DFT results

Q: What does PBEsol give for ordered As0.5P1.5Ga0.5Al0.5 (P3m1)?
A: The unit cell volume is 130.1 Å³ and the number of atoms in the cell is 6.

Q: What does MACE-MPA-0 (machine-learned potential) give for stannite-type ZnCu2GeTe4?
A: The unit cell volume (16 atoms) is 454.0 Å³ and the volume per atom is 28.37 Å³.

Q: What does SevenNet-l3i5+D3(BJ) (machine-learned potential) give for SnAl2BaO6 (R32)?
A: The unit cell volume (hexagonal axes) is 334.8 Å³ and the number of atoms in the cell is 30.

Q: What does LDA give for AgMgSn (I4mm)?
A: The unit cell volume (Z = 2) is 120.3 Å³.

Q: What does r2SCAN give for Zr7Sc8N6 (R-3m)?
A: The unit cell volume (hexagonal axes) is 1051 Å³ and the number of formula units Z is 3.

Q: What does PBEsol give for Fe4PtPd (F-43m)?
A: The unit cell volume (24 atoms) is 294.4 Å³ and the volume per atom is 12.27 Å³.

Task: estimate the r²SCAN+rVV10 result for C12H12AgN3O5 (P-1).
Answer: unit cell volume 607.2 Å³ and number of formula units Z 2

Task: estimate the PET-OMAD-S (machine-learned potential) result for stannite SnCdCu2Te4.
Answer: unit cell volume 473.4 Å³ and number of formula units Z 2

Task: estimate the PET-OMat-S (machine-learned potential) result for YNaO2 (P63/mmc).
Answer: unit cell volume 114.8 Å³, number of atoms in the cell 8 and volume per atom 14.35 Å³

Task: estimate the PET-OMat-S (machine-learned potential) result for Ni2GeSi (Pmn21).
Answer: unit cell volume 102.9 Å³, number of formula units Z 2 and volume per atom 12.87 Å³

Q: What does vdW-DF give for HgF2 (Fm-3m)?
A: The unit cell volume is 187.4 Å³ and the number of atoms in the cell is 12.

Task: estimate the r2SCAN result for Ti3HfN (Pmn21).
Answer: unit cell volume (10 atoms) 155.4 Å³ and volume per atom 15.54 Å³

Task: estimate the r2SCAN result for In4YCa3 (P4/mmm).
Answer: unit cell volume 222.2 Å³, number of atoms in the cell 8 and volume per atom 27.78 Å³

Task: estimate the r2SCAN result for GaCd2Pd (P63/mmc).
Answer: unit cell volume 147.8 Å³, number of atoms in the cell 8 and volume per atom 18.47 Å³

Task: estimate the PBEsol+U result for Tl2Ti2O7 (C2/m).
Answer: unit cell volume (22 atoms) 329.0 Å³ and volume per atom 14.95 Å³

Task: estimate the PET-MAD-S 1.6+D3(BJ) (machine-learned potential) result for ordered Cd0.25Mg0.75S (I-42m).
Answer: unit cell volume 367.1 Å³ and number of atoms in the cell 16

Q: What does rev-vdW-DF2 give for Pt2Zr2Te3Se5 (Pm)?
A: The unit cell volume is 300.4 Å³ and the number of formula units Z is 1.

Task: estimate the r²SCAN+rVV10 result for NpTl2Te3 (C2/m).
Answer: unit cell volume (24 atoms) 851.5 Å³ and volume per atom 35.48 Å³

Task: estimate the PBEsol result for MoNbC2 (P-6m2).
Answer: unit cell volume 42.86 Å³ and number of atoms in the cell 4

Task: estimate the PBE result for PdRuGe2 (P21).
Answer: unit cell volume 120.7 Å³ and number of formula units Z 2

Task: estimate the PBE result for CoEu2Si3 (Fmmm).
Answer: unit cell volume (48 atoms) 973.4 Å³

Task: estimate the PBEsol result for Ca2SrO3 (P-3m1).
Answer: unit cell volume 88.10 Å³ and number of formula units Z 1

Q: What does r2SCAN give for Ga8Ir7 (Pm-3m)?
A: The unit cell volume is 216.4 Å³, the number of formula units Z is 1 and the volume per atom is 14.43 Å³.

Q: What does r2SCAN give for RuNb (R-3m)?
A: The unit cell volume (hexagonal axes, Z = 3) is 94.99 Å³.